DFT results

| Formula | Space group | Method | Result |
|---|---|---|---|
| ZrSn2 | Cmcm, no. 63 | PBEsol | unit cell volume (12 atoms) 268.9 Å³ |
| (C2SF7)(AsF6) | P21/c, no. 14 | HSE06+D3 | cell volume V (Z = 4) 955.4 Å³; volume per atom 14.05 Å³ |
| Zr2Pt | I4/mcm | r2SCAN | unit cell volume (12 atoms) 243.6 Å³ |
| W2As4Te3Se | Pm, no. 6 | r2SCAN+rVV10 | unit cell volume 249.0 Å³; number of formula units Z 1 |